First-principles data

When BaSrCa2Sb2O in I4mm is calculated with DFT-PBEsol, the lowest zone-centre optic mode frequency (negative when imaginary) is 64.17 cm⁻¹.